Computed values

formula & space group & theory & remark & result \\
\hline
Pb4GeSi7 & P3m1 & r2SCAN meta-GGA & doubtful: the cell's symmetry or starting geometry may have kept it from a lower structure & volume of the unit cell (12 atoms) 315.5 Å³ \\
Al$_3$Cu$_3$Ir & R3m, no. 160 & DFT (PBEsol) & - & volume of the unit cell (hexagonal axes) 280.8 Å³; number of atoms in the cell 21; volume per atom 13.37 Å³ \\
GeAs2Se & Pmc21 & optB86b-vdW & - & volume of the unit cell 186.8 Å³; number of atoms in the cell 8 \\
As$_4$CdGe$_2$Mg & P1, no. 1 & SevenNet-l3i5+D3(BJ) (machine-learned potential) & - & volume of the unit cell 598.1 Å³; number of formula units Z 3 \\
Ag$_5$Cd$_8$Pd$_3$ & Pmm2, no. 25 & r2SCAN meta-GGA & - & volume of the unit cell (16 atoms) 287.8 Å³ \\
C$_2$H$_7$N$_3$O$_2$ & P$\bar{1}$, no. 2 & r²SCAN+rVV10 & - & volume of the unit cell 211.8 Å³; number of atoms in the cell 28; volume per atom 7.563 Å³ \\
Ta2Nb2W3As2 & I4/mmm & r2SCAN meta-GGA & - & volume of the unit cell 307.3 Å³; number of atoms in the cell 18 \\
Hf$_2$O$_5$Sn & Amm2, no. 38 & r2SCAN meta-GGA & - & volume of the unit cell (Z = 2) 225.4 Å³ \\
Cl$_2$O$_8$Tc$_3$ & C2/m, no. 12 & r²SCAN+rVV10 & - & volume of the unit cell 430.0 Å³; number of formula units Z 2 \\
PbGe2SeTe2 & Cm & PET-OMat-S (machine-learned potential) & - & volume of the unit cell (12 atoms) 356.4 Å³; volume per atom 29.70 Å³ \\
RhS$_3$V & P3, no. 143 & r²SCAN+rVV10 & - & volume of the unit cell (80 atoms) 1326 Å³ \\
ZrSeTe & P63mc & rVV10 & - & volume of the unit cell 176.0 Å³; number of formula units Z 2 \\
ZnAl2GeN4 & I-42m & PET-MAD-S 1.6 (machine-learned potential) & - & volume of the unit cell 173.8 Å³; number of atoms in the cell 16 \\
BeCd$_2$STe$_2$ & Cm, no. 8 & DFT-LDA & - & volume of the unit cell 304.7 Å³; number of formula units Z 2; volume per atom 25.39 Å³ \\
BaSrCu2O3 & P-1 & r2SCAN meta-GGA & - & volume of the unit cell 276.8 Å³; number of formula units Z 2; volume per atom 19.77 Å³ \\
LiCuS & P4/nmm & r2SCAN meta-GGA & - & volume of the unit cell (6 atoms) 86.30 Å³ \\
HoTi6Sn4 & #166 & r²SCAN+rVV10 & - & volume of the unit cell (hexagonal axes, Z = 3) 657.7 Å³ \\
Ta4WRu3 & I4/mmm & r2SCAN meta-GGA & - & volume of the unit cell 255.2 Å³; number of atoms in the cell 16; volume per atom 15.95 Å³ \\
ordered Sc$_{0.5}$Al$_{0.5}$N & P3m1, no. 156 & LAK & - & volume of the unit cell 50.58 Å³; number of atoms in the cell 4 \\
Pt4Pd5Zn & Pmmm & r2SCAN meta-GGA & - & volume of the unit cell 148.9 Å³; number of atoms in the cell 10 \\
15R-zinc sulfide & - & DFT (PBE) & - & volume of the unit cell (hexagonal axes, Z = 15) 605.7 Å³; volume per atom 20.19 Å³ \\
zinc-blende Si$_{0.5}$Ge$_{0.5}$ & - & PBE+rVV10L & - & volume of the unit cell (8 atoms) 175.6 Å³; volume per atom 21.95 Å³ \\
GeIrO$_4$ & Pmma, no. 51 & r2SCAN meta-GGA & - & volume of the unit cell 481.9 Å³; number of formula units Z 8 \\
Rb3Bi2NpTe6 & C2/m & r²SCAN+rVV10 & - & volume of the unit cell 923.5 Å³; number of formula units Z 2 \\
N$_4$NiWZr & I4/mcm, no. 140 & r2SCAN meta-GGA & - & volume of the unit cell (Z = 4) 313.9 Å³ \\
KLiTe & P4/nmm, no. 129 & r²SCAN+rVV10 & - & volume of the unit cell 176.6 Å³; number of formula units Z 2 \\
Co$_4$Ir$_3$ & I4/mmm, no. 139 & SevenNet-0 (machine-learned potential) & - & volume of the unit cell 176.9 Å³; number of formula units Z 2; volume per atom 12.64 Å³ \\
Ba3Ho2P4S16 & Pbcn & rev-vdW-DF2 & - & volume of the unit cell (Z = 4) 2445 Å³ \\
vacancy-ordered double perovskite rubidium hexabromostannate & - & DFT (PBEsol) & - & volume of the unit cell 1201 Å³; number of atoms in the cell 36 \\
Cl$_4$Li$_2$Pb & C2/m, no. 12 & DFT (PBEsol) & - & volume of the unit cell (Z = 2) 357.0 Å³ \\
SSc$_2$ & P$\bar{3}$m1, no. 164 & rev-vdW-DF2 & - & volume of the unit cell 182.5 Å³; number of formula units Z 3 \\
LiRbS$_2$Zn & I$\bar{4}$m2, no. 119 & AM05 & - & volume of the unit cell 211.6 Å³; number of atoms in the cell 10 \\